MgFeIr [Imma, #74]
functional: the RPA on formation and cohesion (on r²SCAN's orbitals)
cohesive energy by the RPA: 4.46 eV per atom
formation energy by the RPA: -0.187 eV per atom